r²SCAN predicts that tetragonal Pd₃Pt₂Ag [P4/mmm] has a magnetic moment per formula unit of 1.17 μB.
LDA gives quaternary Heusler MnFeCoGa (remark: other calculations of this phase find no net moment) a total magnetic moment per formula unit of 3.06 μB.
r²SCAN predicts that LaTi2Sn [Cmcm] has a net magnetic moment of 0.85 μB/formula unit.
r²SCAN+U+rVV10 gives tetragonal Cs₂KMn₂Br₇ [I4/mmm] a total magnetic moment per formula unit of 0.00 μB.
r²SCAN gives La8PdGe5 [I-4] a total spin moment of 0.00 μB/formula unit.
PBEsol gives tetragonal Ni₅AuCo₂ [I4/mmm] (remark: another spin order may be lower) a magnetic moment of 6.74 μB per formula unit.
r²SCAN predicts that trigonal RbK₂YV₂O₈ [P3̄m1] has a total magnetic moment of 0.00 μB per formula unit.
BEEF-vdW gives Ru2Ge [P63/mmc] (remark: another spin order may be lower) a magnetic moment of 0.95 μB per formula unit.
PBE+U gives orthorhombic Na₄AuNiO₅ [Cmcm] a magnetic moment of 0.00 μB per formula unit.
r²SCAN predicts that orthorhombic Fe₃Rh₄Zn [Pmmm] has a magnetic moment of 13.66 μB per formula unit.
r²SCAN+U gives orthorhombic PbMnO(BO₃) [Pnma] a total spin moment per formula unit of 4.00 μB.
r²SCAN+rVV10 gives orthorhombic CdSiP₂ (cadmium silicon phosphide) [Pna2₁] a total spin moment of 0.00 μB/formula unit.